Computed values

PET-MAD-S 1.6 (machine-learned potential) gives tetragonal GaAgSiSe₄ (space group I4̄) a unit cell volume of 347.0 Å³ and a number of atoms in the cell of 14.
r²SCAN gives KZnUN3 (space group P21/m) a cell volume V (Z = 2) of 205.6 Å³.
SevenNet-l3i5 (machine-learned potential) gives monoclinic Cr₃Mn₂RbS₈ (space group Cm) a unit cell volume (Z = 2) of 530.2 Å³ and a volume per atom of 18.93 Å³.
optB88-vdW gives Rb4LiH5 (space group R-3m) a unit cell volume (hexagonal axes, 30 atoms) of 677.2 Å³.
GGA-PBEsol predicts that monoclinic Bi₂Sr₂O₂S₃ (space group C2/m) has a cell volume V (Z = 2) of 398.7 Å³ and a volume per atom of 22.15 Å³.
r²SCAN+rVV10 predicts that monoclinic WIrO₅ (space group P2₁/c) has a cell volume V (28 atoms) of 333.2 Å³.
r²SCAN gives tetragonal ZnAuCu₂ (space group P4/mmm) a cell volume V (Z = 1) of 54.12 Å³.
PET-OMat-S (machine-learned potential) gives NbVN2 (space group Fdd2) a unit-cell volume of 635.9 Å³ and a number of formula units Z of 16.
r²SCAN predicts that CaO (space group P63/mmc) has a volume of the unit cell (4 atoms) of 55.49 Å³.
r²SCAN predicts that monoclinic Hf₈C₂O (space group C2/m) has a cell volume (22 atoms) of 380.6 Å³ and a volume per atom of 17.30 Å³.
r²SCAN gives tetragonal Mg₂SrGe₂ (space group I4/mmm) a unit cell volume of 233.7 Å³, a number of formula units Z of 2 and a volume per atom of 23.37 Å³.
Stillinger-Weber (force field) gives trigonal Hg₃S₂Se (space group P31m) a unit cell volume of 312.9 Å³, a number of formula units Z of 2 and a volume per atom of 26.08 Å³.
HSE gives triclinic GaPt₅ (space group P1̄) a unit cell volume (Z = 1) of 89.95 Å³.
r²SCAN predicts that Y4O4Te3 (space group Amm2) has a cell volume V (22 atoms) of 447.0 Å³.
PET-OMat-S (machine-learned potential) predicts that orthorhombic GaHg₃Ba₄ (space group Pmm2) has a cell volume (Z = 1) of 309.7 Å³.
r²SCAN gives cubic Cu₃LaLi₄F₁₂ (space group Im3̄) a volume of the conventional unit cell of 410.4 Å³ and a number of formula units Z of 2.
r²SCAN+rVV10 gives monoclinic Bi₈Nd₁₁Na₁₇O₃₆ (space group Cm) a unit cell volume (Z = 2) of 2225 Å³ and a volume per atom of 15.45 Å³.
GGA-PBEsol gives Pb2SnTiO6 (space group P4/mmm) a cell volume V of 127.6 Å³ and a number of atoms in the cell of 10.
GFN1-xTB (tight binding) gives trigonal ReW₃S₆Se₂ (space group P3m1) (remark: doubtful: it relaxed to a cell whose proportions differ from the given one's by over 8%) a unit cell volume of 210.7 Å³ and a number of formula units Z of 1.
EAM (force field) predicts that hcp Ti has a volume of the conventional unit cell of 35.73 Å³ and a number of atoms in the cell of 2.
GGA-PBE gives Pb2ZrTiO6 (space group P4/mmm) a volume of the conventional unit cell (10 atoms) of 136.5 Å³.
rev-vdW-DF2 predicts that trigonal SnHfS₃Se (space group P3m1) has a cell volume V (Z = 1) of 139.1 Å³.
r²SCAN+rVV10 predicts that hexagonal Al₃CoY₃Si₂ (space group P6̄2m) has a unit-cell volume of 167.9 Å³, a number of atoms in the cell of 9 and a volume per atom of 18.66 Å³.
r²SCAN gives orthorhombic RuNi₂Sc₆ (space group Immm) a conventional cell volume (Z = 4) of 679.3 Å³.
r²SCAN+rVV10 predicts that orthorhombic InTe₂ (space group Pnma) has a unit cell volume (Z = 8) of 795.8 Å³.
DFT-LDA predicts that LaYTe3 (space group P3m1) has a unit cell volume (Z = 1) of 165.8 Å³ and a volume per atom of 33.16 Å³.
rev-vdW-DF2 gives trigonal Mo₃WS₂Se₆ (space group P3m1) a unit cell volume of 237.8 Å³ and a number of atoms in the cell of 12.
r²SCAN predicts that trigonal YCsTe₂ (space group P3̄m1) has a volume of the conventional unit cell (4 atoms) of 160.9 Å³.
PBE+D3(BJ) gives rhombohedral Ga₃AlAg₄O₄Se₄ (space group R3m) a unit cell volume (hexagonal axes) of 808.9 Å³ and a number of formula units Z of 3.
GGA-PBEsol gives tetragonal Co₂ScKO₆ (space group P4/mmm) a unit-cell volume (10 atoms) of 100.7 Å³.
r²SCAN predicts that trigonal Ni₂Si₃ (space group P3̄m1) has a conventional cell volume of 62.10 Å³, a number of atoms in the cell of 5 and a volume per atom of 12.42 Å³.
r²SCAN predicts that trigonal Mn₄WNb (space group P3̄m1) has a unit cell volume (12 atoms) of 168.0 Å³.